{"compound": "Sc₃Pd₇", "space_group": "C2/m", "method": "r2SCAN", "ħω_p [eV]": 3.61, "v_F,rms [×10⁵ m/s]": 4.78, "λ × ρ_0 [×10⁻¹⁶ Ω m²]": 19.8, "lowest Drude plasma frequency [eV]": 3.47, "max. plasma freq. [eV]": 3.75, "ρ × λ (best axis) [×10⁻¹⁶ Ω m²]": 18.6}
{"compound": "BiCdSe2I", "space_group": "C2/m", "system": "at 300 K", "method": "r²SCAN+rVV10", "lattice contribution to the thermal conductivity [W m⁻¹ K⁻¹]": 0.68, "isotope-pure lattice thermal conductivity (LTC) [W m⁻¹ K⁻¹]": 0.68, "lattice thermal conductivity including grain-boundary scattering (100 nm grains) [W m⁻¹ K⁻¹]": 0.58, "thermal diffusivity α (lattice only) [mm²/s]": 0.49, "isochoric heat capacity per unit volume [MJ/(m³ K)]": 1.39, "heat-capacity-weighted phonon–phonon linewidth in per cent of frequency": 6.4}
{"compound": "BaPtZn", "space_group": "P6₃/mmc", "method": "HSE12", "lowest q = 0 optical phonon frequency ν_opt (minus sign if imaginary) [cm⁻¹]": 48.01}
{"compound": "BaFe₂(P₂O₇)₂", "space_group": "P-1", "method": "r²SCAN+U", "highest magnetic moment on any atom [μB]": 4.06, "magnetization [T]": 0.00, "FM stabilisation energy against the most favourable competing order [meV per magnetic atom]": -12}
{"compound": "ScTaO₄ (scandium tantalate)", "space_group": "I4₁md", "method": "a fit to the RPA's screening (on r²SCAN's bands)", "screening parameter μ [Å⁻¹]": 1.43}
{"compound": "Sc9Al3O2", "space_group": "P-3m1", "method": "r2SCAN", "formation energy from the elements [eV per atom]": -1.18}
{"compound": "BaSc₄In₅", "space_group": "P4/mmm", "method": "r2SCAN", "ε″ (interband, 3 eV)": 12, "ε″ (interband, 5 eV)": 9.9}
{"compound": "B4 zinc oxide", "system": "complex of an Al dopant on a Zn site and a Cu dopant on a Zn site", "method": "r2SCAN", "binding energy E_b for Al_Zn (q = +1) + Cu_Zn (q = 0) → (Al_Zn-Cu_Zn) (q = +1) (energy cost of separating the pair) [eV]": 0.12}